Computed values

With DFT-r2SCAN, we obtain for CuGa5Se8 (C2) a conventional cell volume (28 atoms) of 666.1 Å³.
Calculations on intermetallic RhPt8 (I4/mmm) with PET-OMat-S (machine-learned potential) yield a unit cell volume (18 atoms) of 278.1 Å³.
With MACE-MPA-0 (machine-learned potential), we obtain for intermetallic Mg6Pt8ZnCd (Cmmm) a volume of the unit cell of 509.4 Å³, a number of formula units Z of 2 and a volume per atom of 15.92 Å³.
With MS2, we obtain for lanthanum silver oxide (LaAgO2) (R-3m) a conventional cell volume (hexagonal axes) of 231.1 Å³, a number of atoms in the cell of 12 and a volume per atom of 19.26 Å³.
With r2SCAN+rVV10, we obtain for RbAsSe2 (P-1) a cell volume of 522.4 Å³ and a number of atoms in the cell of 16.
Calculations on MgHg2Se3 (Cm) with DFT-PBEsol (remark: doubtful: it relaxed to a cell whose proportions differ from the given one's by over 8%) yield a unit cell volume (12 atoms) of 334.6 Å³.
Calculations on Al4SSeSi2 (P1) with WC yield a conventional cell volume (16 atoms) of 360.2 Å³.
Calculations on iron indium silicide (Fe6InSi) (P4/mmm) with DFT-r2SCAN (remark: doubtful: it relaxed to a cell whose proportions differ from the given one's by over 8%) yield a volume of the conventional unit cell (8 atoms) of 101.2 Å³.
With DFT (LDA), we obtain for AuCu4Ag2In2 (C2/m) a unit-cell volume of 268.1 Å³, a number of formula units Z of 2 and a volume per atom of 14.90 Å³.
With DFT-r2SCAN, we obtain for tungsten nickel aluminum antimonide (W2Ni15AlSb2) (R-3m) a unit cell volume (hexagonal axes, 60 atoms) of 711.6 Å³ and a volume per atom of 11.86 Å³.
With r2SCAN+U, we obtain for BMo7O48PSi15 (P1) a cell volume of 847.4 Å³ and a number of formula units Z of 1.
Calculations on double perovskite CrFeLa2O6 (P2_1/c) with r2SCAN+U yield a unit cell volume of 240.2 Å³, a number of atoms in the cell of 20 and a volume per atom of 12.01 Å³.
With optB88-vdW, we obtain for cesium bismuth telluride (CsBi4Te6) (C2/m) a unit cell volume of 3335 Å³ and a number of formula units Z of 8.
With MACE-MPA-0 (machine-learned potential), we obtain for LuMn2Ru2ScSi4 (C222) a unit cell volume (Z = 2) of 314.3 Å³.
With PBE+D2, we obtain for α-NiS (P6_3/mmc) a volume of the unit cell (4 atoms) of 51.98 Å³.
With DFT-PBEsol, we obtain for monoclinic Ba2BiO6Ta a cell volume V (20 atoms) of 310.8 Å³.
With DFT-HSE06, we obtain for FGaH2O2 (P2_1/c) a unit-cell volume of 407.5 Å³ and a number of formula units Z of 8.
With DFT-r2SCAN, we obtain for potassium lithium silicide (K7LiSi8) (Pa-3) a volume of the conventional unit cell of 1948 Å³ and a number of formula units Z of 4.
With PET-OMat-S (machine-learned potential), we obtain for ScInO3 (P63/mmc) a unit cell volume (Z = 2) of 133.4 Å³.
Calculations on Cd4S3SnTe2 (I4mm) with PET-OMat-S (machine-learned potential) yield a cell volume V (Z = 2) of 506.2 Å³.
Calculations on antifluorite Li2Te (Fm-3m) with DFT-r2SCAN yield a volume of the unit cell (12 atoms) of 276.4 Å³.
With PET-OMat-S+D3(BJ) (machine-learned potential), we obtain for In2S3Sb2Te3 (Cm) a unit cell volume of 539.4 Å³, a number of atoms in the cell of 20 and a volume per atom of 26.97 Å³.
With r2SCAN+rVV10, we obtain for thallium manganese aluminum oxide (TlMn3AlO8) (R-3m) a unit cell volume (hexagonal axes, 78 atoms) of 1107 Å³.
With DFT-r2SCAN, we obtain for intermetallic Sc4Mg3Ag (P4/mmm) a unit-cell volume of 178.6 Å³ and a number of formula units Z of 1.